With GGA-PBEsol, we obtain for TiTa5Nb2 (I4/mmm, #139) an electronic density of states near the Fermi level (within about 0.4 eV) of 1.395 states/eV per atom. With HSE06 hybrid DFT, we obtain for the O_N defect in non-crystalline Si0.4N0.4O0.2 (mean over sites) (remark: this method missed its lab check in oxides; a learned potential made the glass) an E_vert(0→+1) referenced to the valence band maximum of 0.31 eV, a vertical trap depth below the conduction band edge for q = 0 → +1 of 4.28 eV, an E_vert(0→-1) referenced to the valence band maximum of 4.24 eV and a vertical trap depth below the conduction band edge for q = 0 → -1 of 0.35 eV.